Computed values

crystal & method & remark & result & experiment \\
\hline
BiOCl(001)/Ba2ZrO4(001) heterojunction & r2SCAN+rVV10 with HSE06 band edges & - & valence offset (film less substrate) -3.21 eV & - \\
Fe2O3(0001)/cubic GeTe(111) heterojunction & r2SCAN+rVV10 with HSE06 band edges & - & valence offset (film less substrate) -2.38 eV; conduction offset (film less substrate) 0.78 eV & - \\
MgWO4(010)/Ge2ON2(010) heterojunction & r2SCAN+rVV10 with HSE06 band edges & - & valence offset (film less substrate) -1.77 eV; conduction offset (film less substrate) -1.42 eV & - \\
InP(100)/Sb2S3(100) heterojunction & r2SCAN+rVV10 with HSE06 band edges & - & valence offset (film less substrate) 0.498 eV; conduction offset (film less substrate) 0.0950 eV & - \\
trigonal SiO2(01-11)/cubic C(110) heterojunction & r2SCAN+rVV10 with HSE06 band edges & - & valence offset (film less substrate) -2.70 eV & - \\
P63/mmc MoSe2(0001) on P-4m2 AlInAs2(112) [zincblende (110)] & r2SCAN+rVV10 with HSE06 band edges & - & valence offset (film less substrate) -0.0780 eV; conduction offset (film less substrate) -0.0748 eV & - \\
P63/mmc BN(0001) on C2/c Ta2O5(110) & r2SCAN+rVV10 with HSE06 band edges & - & valence offset (film less substrate) -0.296 eV; conduction offset (film less substrate) 0.534 eV & - \\
Sb2TeSe2(0001)/As2Te3(001) heterojunction & r2SCAN+rVV10 with HSE06 band edges & - & valence offset (film less substrate) -0.28 eV & - \\
cubic ZnS(110)/NaHoS2(0001) heterojunction, coincidence cell 4 & r2SCAN+rVV10 with HSE06 band edges & 4f levels left out & valence offset (film less substrate) -2.55 eV; conduction offset (film less substrate) -2.25 eV & - \\
Ga2Se3(010)/trigonal Si3N4(10-10) heterojunction & r2SCAN+rVV10 with HSE06 band edges & - & valence offset (film less substrate) 1.85 eV; conduction offset (film less substrate) -2.23 eV & - \\
c-BN(110)/B6O(01-12) heterojunction & r2SCAN+rVV10 with HSE06 band edges & - & valence offset (film less substrate) -2.47 eV; conduction offset (film less substrate) 0.521 eV & - \\
RuSe2(100)/NdOCl(001) heterojunction & r2SCAN+rVV10 with HSE06 band edges & 4f levels left out & valence offset (film less substrate) 2.30 eV; conduction offset (film less substrate) -2.41 eV & - \\
Mg2NF(100)/MnPS3(001) heterojunction & r2SCAN+rVV10 with HSE06 band edges & - & valence offset (film less substrate) 1.58 eV; conduction offset (film less substrate) 2.27 eV & - \\
GeS(100)/Y2Si2O7(010) heterojunction & r2SCAN+rVV10 with HSE06 band edges & - & valence offset (film less substrate) 3.12 eV; conduction offset (film less substrate) -1.81 eV & - \\
P-4m2 Si3Ge(110) [diamond structure (100)] on Fd-3m Si(100), fit 2 & HSE06 & not checked against measurements & valence offset (film less substrate) 0.24 eV; conduction offset (film less substrate) -0.05 eV & the interface of Si with Si0.75Ge0.25: conduction band offset = 20 meV (Si0.75Ge0.25's edge is the higher, film, SiGe compressively strained on unstrained Si, type II, heavily doped, uncertainty at least 60 meV, X-ray photoelectron spectroscopy); the interface of Si0.75Ge0.25 with Si: valence band offset = 0.13 eV (Si0.75Ge0.25's edge is the higher) \\
Al4CO4(010)/tetragonal GeO2(100) heterojunction & r2SCAN+rVV10 with HSE06 band edges & - & valence offset (film less substrate) 0.101 eV; conduction offset (film less substrate) 1.56 eV & - \\
ZnSnAs2(100)/Cu2ZnGeTe4(100) heterojunction & r2SCAN+rVV10 with HSE06 band edges & - & valence offset (film less substrate) -0.308 eV; conduction offset (film less substrate) -0.0540 eV & - \\
ZnIn2Se4(100)/AlP(110) heterojunction & r2SCAN+rVV10 with HSE06 band edges & - & valence offset (film less substrate) 0.24 eV; conduction offset (film less substrate) -0.20 eV & - \\
ZnTe(110)/BaCu2Se2(001) heterojunction & r2SCAN+rVV10 with HSE06 band edges & - & valence offset (film less substrate) -0.27 eV; conduction offset (film less substrate) 0.08 eV & - \\
Pnma SrCaSn(100) on Cmcm TlI(010) & r2SCAN+rVV10 with HSE06 band edges & - & valence offset (film less substrate) 1.55 eV & - \\
CuGaS2(101)/Ba3V2O8(01-12) heterojunction & r2SCAN+rVV10 with HSE06 band edges & - & valence offset (film less substrate) 2.65 eV; conduction offset (film less substrate) -0.509 eV & - \\
CdTe(100)/CdZnTe2(001) [zincblende (100)] heterojunction, coincidence cell 4 & HSE06 & not checked against measurements & valence offset (film less substrate) -0.11 eV; conduction offset (film less substrate) -0.35 eV & - \\
P-4m2 Si3Ge(110) [diamond structure (100)] on I4/mmm Sr3Ti2O7(001) & r2SCAN+rVV10 with HSE06 band edges & - & valence offset (film less substrate) 3.32 eV; conduction offset (film less substrate) 0.69 eV & - \\
Ba2NF(0001)/Nd2O3(0001) heterojunction & r2SCAN+rVV10 with HSE06 band edges & 4f levels left out & valence offset (film less substrate) 3.05 eV; conduction offset (film less substrate) -0.382 eV & - \\